{"formula": "bertrandite Be₄Si₂O₇(OH)₂", "xc": "r²SCAN", "volume of the conventional unit cell [Å³]": 604.5, "number of formula units Z": 4, "volume per atom [Å³]": 8.890}
{"formula": "hexagonal TcOsB₄", "sg": "P-6m2, No. 187", "xc": "r²SCAN", "volume of the conventional unit cell (Z = 1) [Å³]": 53.76}
{"formula": "hexagonal MoNi", "sg": "P-6m2, No. 187", "xc": "PBE", "volume of the conventional unit cell [Å³]": 26.79, "number of formula units Z": 1}
{"formula": "orthorhombic PbGeO₄", "sg": "Pmn2₁, No. 31", "xc": "SevenNet-0+D3(BJ) (machine-learned potential)", "volume of the conventional unit cell [Å³]": 143.2, "number of atoms in the cell": 12, "volume per atom [Å³]": 11.93}